Mo3Au2 in I4/mmm by PBEsol+DMFT -> Sommerfeld constant 9.520 mJ/(mol K²)
ScNi$_4$Sn in F-43m by DFT-r2SCAN -> hull distance 0.0 meV atom⁻¹, cohesive energy E$_c$ 4.70 eV atom⁻¹, density of states at the Fermi level 0.72 per eV per atom, γ$_{bare}$ 10.20 mJ/(mol K²), ρ 8.28 g/cm^3, heat of formation with spin-orbit effects included -0.378 eV atom⁻¹
NbNiRu in Amm2 by DFT-r2SCAN -> hull distance 51 meV atom⁻¹, cohesive energy E$_c$ 6.03 eV atom⁻¹, density of states at the Fermi level 0.60 per eV per atom, γ$_{bare}$ 4.26 mJ/(mol K²), ρ 10.05 g/cm^3
KLa$_2$NbO$_6$ in C2/m by DFT-r2SCAN -> vibrational contribution to the entropy at 50 K 17 J/(mol K), vibrational contribution to the entropy at 100 K 64 J/(mol K), vibrational contribution to the entropy at 200 K 157 J/(mol K), vibrational contribution to the entropy at 298 K 232 J/(mol K), vibrational contribution to the entropy at 600 K 388 J/(mol K), vibrational contribution to the entropy at 1000 K 511 J/(mol K)
Y$_3$GaSe$_2$ in Immm by DFT-r2SCAN -> hull distance 2 meV atom⁻¹, cohesive energy E$_c$ 5.03 eV atom⁻¹, density of states at the Fermi level 0.19 per eV per atom, γ$_{bare}$ 2.76 mJ/(mol K²), ρ 5.55 g/cm^3
LaMg$_3$Ru in P2$_1$/m by DFT-r2SCAN -> hull distance 34 meV atom⁻¹, cohesive energy E$_c$ 3.22 eV atom⁻¹, density of states at the Fermi level 0.57 per eV per atom, γ$_{bare}$ 6.70 mJ/(mol K²), ρ 4.45 g/cm^3
Na$_2$MnGe$_2$Se$_6$ in I4/mcm by r2SCAN+rVV10 -> vibrational contribution to the entropy at 50 K 74 J/(mol K), vibrational contribution to the entropy at 100 K 178 J/(mol K), vibrational contribution to the entropy at 200 K 331 J/(mol K), vibrational contribution to the entropy at 298 K 432 J/(mol K), vibrational contribution to the entropy at 600 K 619 J/(mol K), vibrational contribution to the entropy at 1000 K 758 J/(mol K)
YbS2 in P-1 by DFT-r2SCAN -> hull distance 92 meV atom⁻¹, cohesive energy E$_c$ 4.29 eV atom⁻¹, density of states at the Fermi level 1.29 per eV per atom, γ$_{bare}$ 9.12 mJ/(mol K²), ρ 6.19 g/cm^3, heat of formation with spin-orbit effects included -1.661 eV atom⁻¹